According to HSE06 + spin-orbit coupling, p-type carriers in FeSi4P4 (space group No. 1) has a highest power factor over relaxation time (with a coefficient of at least 100 microvolt per K, 300 K) of 7.8 ×10¹⁰ W/(m K² s).

According to HSE06 + spin-orbit coupling, electron transport in Al2SeO6 (space group No. 58) has a highest power factor over relaxation time (with a coefficient of at least 100 microvolt per K, 300 K) of 3.3 ×10¹⁰ W/(m K² s).

According to HSE06 + spin-orbit coupling, p-type carriers in Sr6CdSn(BO3)6 (space group No. 148) (remark: The holes are so heavy that they may hop rather than move in bands, which the calculation assumes) has a highest power factor over relaxation time (300 K) of 8.4 ×10¹⁰ W/(m K² s), a highest power factor over relaxation time (600 K) of 7.8 ×10¹⁰ W/(m K² s) and a highest power factor over relaxation time (900 K) of 6.9 ×10¹⁰ W/(m K² s).

At the r2SCAN + spin-orbit coupling level, electron transport in TiBe intermetallic (space group No. 221) (remark: The undoped crystal's own electrons and holes change the coefficient by 10 μV/K or more up to 10²¹ per cm³ at 300 K, up to 10²¹ at 600 K and up to 10²¹ at 900 K, and the second set's often at heavier doping and lower temperature too. Those values, of which some even have their sign reversed, hang on the overlap, and on giving electrons and holes the same relaxation time. HSE06 gives these bands no gap) shows a highest power factor over relaxation time (900 K) of 0.0074 ×10¹⁰ W/(m K² s).

According to r2SCAN + spin-orbit coupling, holes in K2Pb2Ge2O7 (space group P-3) has a highest power factor over relaxation time (300 K) of 10 ×10¹⁰ W/(m K² s), a highest power factor over relaxation time (600 K) of 16 ×10¹⁰ W/(m K² s) and a highest power factor over relaxation time (900 K) of 17 ×10¹⁰ W/(m K² s).

According to HSE06 + spin-orbit coupling, p-type carriers in iridium bismuth arsenide IrBiAs (space group No. 14) has a highest power factor over relaxation time (300 K) of 12 ×10¹⁰ W/(m K² s), a highest power factor over relaxation time (600 K) of 34 ×10¹⁰ W/(m K² s) and a highest power factor over relaxation time (900 K) of 56 ×10¹⁰ W/(m K² s).

At the r2SCAN + spin-orbit coupling level, electrons in AgBiZrS4 (space group Imma) (remark: The undoped crystal's own electrons and holes change the coefficient by 10 μV/K or more up to 10¹⁸ per cm³ at 900 K, and the second set's often at heavier doping and lower temperature too. Those values hang on the gap, and on giving electrons and holes the same relaxation time. r2SCAN usually makes a gap too narrow. HSE06 gives these bands a gap of 1.32 eV) shows a highest power factor over relaxation time (with a coefficient of at least 100 microvolt per K, 300 K) of 6.2 ×10¹⁰ W/(m K² s).

According to r2SCAN + spin-orbit coupling, electrons in Ba5TeSe4 (space group Immm) has a highest power factor over relaxation time (300 K) of 9.3 ×10¹⁰ W/(m K² s), a highest power factor over relaxation time (600 K) of 27 ×10¹⁰ W/(m K² s) and a highest power factor over relaxation time (900 K) of 51 ×10¹⁰ W/(m K² s).